According to r²SCAN, Sc2O5Se (P21/c) has an E_g (r2SCAN, no SOC) of 4.69 eV.